First-principles data

Ag2CrO4 (silver chromate) [Pnma] by r2SCAN+D3 (remark: D3 may have made this false) -> unit cell volume (28 atoms) 376.0 Å³
ZrRuP (zirconium ruthenium phosphide) [Pnma] by PET-MAD-S 1.6 (machine-learned potential) -> unit cell volume 183.7 Å³, number of formula units Z 4
MgF2 (magnesium fluoride) [Pnma] by r2SCAN+U -> cell volume 139.4 Å³, number of formula units Z 4
pseudowollastonite-type BaGeO3 [C2/c] by r2SCAN meta-GGA -> unit-cell volume 1098 Å³, number of atoms in the cell 60
LuAuO2 [R-3m] by r2SCAN meta-GGA -> unit cell volume (hexagonal axes) 187.4 Å³, number of formula units Z 3
Au3Cd5 [I4/mcm] by r2SCAN meta-GGA -> unit cell volume (Z = 4) 633.0 Å³, volume per atom 19.78 Å³
Y6PbSn [P4/mmm] by DFT-LDA -> unit cell volume 209.4 Å³, number of atoms in the cell 8
MgHg2SSe2 [P3m1] by MS-PBEl -> conventional cell volume (6 atoms) 132.6 Å³
CuScSnS3 [Cmc21] by r2SCAN meta-GGA -> conventional cell volume 489.4 Å³, number of formula units Z 4
Rb3TaSe4 [I-43m] by DFT (PBE) -> volume of the conventional unit cell (16 atoms) 605.1 Å³
Ti3Co [C2/m] by MACE-MPA-0 (machine-learned potential) -> conventional cell volume (Z = 2) 118.1 Å³
Co2B3 [P6_3/mmc] by MACE-MPA-0 (machine-learned potential) (remark: doubtful: it relaxed to a cell whose proportions differ from the given one's by over 8%) -> unit cell volume 79.07 Å³, number of formula units Z 2